First-principles data

GGA-PBE predicts that γ-MoC has an average DOS within approximately ±0.2 eV of the Fermi level of 0.214 states/eV per atom, a Fermi velocity averaged over the Fermi surface of 5.602 10⁵ m/s, a Drude ħω_p (rms average over x, y and z) of 4.170 eV, a free-carrier plasma energy in the ab plane of 4.334 eV, an intraband plasma energy for polarisation parallel to the c axis of 3.820 eV and an orientation-averaged ρλ product of 16.57 10⁻¹⁶ Ω m².
r²SCAN predicts that LiCuAl in P3m1 has a volume of 13.2 Å^3/atom.